- yttrium scandium oxide (Y3ScO6) (space group Cmc21, no. 36), nickel dopant on a scandium site, in the growth regime where the defect forms most readily: r²SCAN with HSE06 band edges E_f(q = 0, E_F = E_VBM) 0.63 eV, E_f(q = -1, E_F = E_VBM) 2.74 eV, E_f(q = -2, E_F = E_VBM) 6.09 eV
- intermetallic Ca3LaIn4 (space group R-3m, no. 166): DFT-r2SCAN reflectivity (450 nm) 63 %, reflectivity (550 nm) 62 %, reflectivity (633 nm) 62 %, reflectivity (650 nm) 61 %